Calculated properties

Q: What does DFT (r2SCAN) give for La3NiPt (space group P21/m, No. 11)?
A: The heat of formation is -0.62 eV atom⁻¹.

Task: estimate the RPA@r2SCAN result for NiPd2Ta (space group I4/mmm, No. 139).
Answer: heat of formation -0.42 eV atom⁻¹

Q: What does PBEsol+D3(BJ) give for BeTe2Zn (space group P3m1, No. 156) (remark: doubtful: it includes the strain energy of another functional's geometry)?
A: The heat of formation is -0.26 eV atom⁻¹.

Task: estimate the DFT (r2SCAN) result for AgBa3Pd2 (space group R-3c, No. 167).
Answer: heat of formation -0.45 eV atom⁻¹

Task: estimate the DFT (r2SCAN) result for Gd3BiO3 (space group C2/m).
Answer: heat of formation -2.96 eV atom⁻¹

Q: What does DFT (r2SCAN) give for CaCo2Ga2 (space group I4/mmm, No. 139)?
A: The heat of formation is -0.19 eV atom⁻¹.

Q: What does DFT (r2SCAN) give for BaI6MgNa2 (space group R3, No. 146)?
A: The heat of formation is -1.53 eV atom⁻¹.

Q: What does DFT (r2SCAN) give for RuTa2 (space group P-3m1, No. 164)?
A: The heat of formation is -0.33 eV atom⁻¹.

Q: What does DFT (r2SCAN) give for Sr3B2N4 (space group Fd-3m)?
A: The heat of formation is -1.27 eV atom⁻¹.

Q: What does DFT (LDA) give for InRh4Sc2Zn (space group R-3m, No. 166) (remark: doubtful: it includes the strain energy of another functional's geometry)?
A: The heat of formation is -0.81 eV atom⁻¹.

Q: What does DFT (r2SCAN) give for AlAuCuHf (space group F-43m, No. 216)?
A: The heat of formation is -0.42 eV atom⁻¹.

Task: estimate the SevenNet-0 (machine-learned potential) result for Bi4CuFe3Te4 (space group Pm, No. 6) (remark: not the ground state; doubtful: it relaxed to a cell whose proportions differ from the given one's by over 8%).
Answer: heat of formation 0.16 eV atom⁻¹

Task: estimate the r2SCAN+rVV10 result for MgThBr6 (space group C2/m) (remark: doubtful: it includes the strain energy of another functional's geometry).
Answer: heat of formation -2.04 eV atom⁻¹

Task: estimate the DFT (r2SCAN) result for GdRhSi (space group Pnma, No. 62).
Answer: heat of formation -1.03 eV atom⁻¹

Q: What does r2SCAN+rVV10 give for AgNpPb2S5 (space group Cmc21, No. 36)?
A: The heat of formation is -0.87 eV atom⁻¹.

Task: estimate the DFT (r2SCAN) result for BaF6Ni (space group R-3, No. 148).
Answer: heat of formation -2.75 eV atom⁻¹

Q: What does DFT (r2SCAN) give for Cu2Zn (space group I41/amd)?
A: The heat of formation is -0.08 eV atom⁻¹.

Q: What does DFT (r2SCAN) give for O5SbTa (space group C2/c, No. 15)?
A: The heat of formation is -2.26 eV atom⁻¹.

Task: estimate the DFT (r2SCAN) result for MgPd9Te2 (space group P4/mmm, No. 123).
Answer: heat of formation -0.28 eV atom⁻¹

Task: estimate the DFT (r2SCAN) result for a random mixed crystal of InScN (In content 86.7%) (space group P63mc, No. 186).
Answer: heat of formation -0.33 eV atom⁻¹

Q: What does PET-OMat-S (machine-learned potential) give for Ga2Ir2Sn (space group P-3m1, No. 164)?
A: The heat of formation is -0.26 eV atom⁻¹.

Task: estimate the r2SCAN+rVV10 result for C17H13NO3 (space group P-1).
Answer: heat of formation -0.14 eV atom⁻¹

Q: What does DFT (r2SCAN) give for Rh2GeSi (space group Pmn21)?
A: The heat of formation is -0.69 eV atom⁻¹.

Q: What does DFT (r2SCAN) give for Hf2ReZr6 (space group R-3, No. 148) (spin-restricted)?
A: The heat of formation is -0.06 eV atom⁻¹.

Q: What does DFT-PBEsol give for Ag2BaMgSr2 (space group I4mm, No. 107)?
A: The heat of formation is -0.16 eV atom⁻¹.

Task: estimate the DFT-PBEsol result for BaLaRh2Ge2 (space group P4mm).
Answer: heat of formation -0.77 eV atom⁻¹

Q: What does r2SCAN+rVV10 give for K2Mn3Po4 (space group Ibam, No. 72)?
A: The heat of formation is -0.65 eV atom⁻¹.

Q: What does DFT (r2SCAN) give for Sc5CSe4 (space group I4/mmm)?
A: The heat of formation is -1.59 eV atom⁻¹.

Q: What does r2SCAN+rVV10 give for Br4OOsTl (space group C2/m, No. 12)?
A: The heat of formation is -0.66 eV atom⁻¹.

Q: What does DFT (r2SCAN) give for Ra2InRuO6 (space group Fm-3m)?
A: The heat of formation is -2.13 eV atom⁻¹.

Task: estimate the DFT (r2SCAN) result for Ba3Ca2N6Si2 (space group C2/c, No. 15).
Answer: heat of formation -1.23 eV atom⁻¹

Task: estimate the r2SCAN+rVV10 result for Br4KRbSn (space group I4mm, No. 107).
Answer: heat of formation -1.43 eV atom⁻¹